First-principles data

formula  space group  functional  result
Y8C3OSe4  R-3m  DFT (r2SCAN)  avg. Bader vol. (Y) 14.8 Å3; avg. Bader vol. (C) 21.2 Å3; avg. Bader vol. (O) 16.5 Å3; avg. Bader vol. (Se) 29.3 Å3
Ba2CrH6  Fm-3m, #225  DFT (r2SCAN)  avg. Bader vol. (Ba) 26.8 Å3; avg. Bader vol. (Cr) 11.2 Å3; avg. Bader vol. (H) 11.0 Å3
C11H17FN8O3  P-1, #2  r2SCAN+rVV10  avg. Bader vol. (C) 7.1 Å3; avg. Bader vol. (H) 4.5 Å3; avg. Bader vol. (O) 16.8 Å3; avg. Bader vol. (N) 14.7 Å3; avg. Bader vol. (F) 14.2 Å3
Y6SiS4  Cmcm, #63  DFT (r2SCAN)  avg. Bader vol. (Y) 17.4 Å3; avg. Bader vol. (Si) 37.4 Å3; avg. Bader vol. (S) 26.9 Å3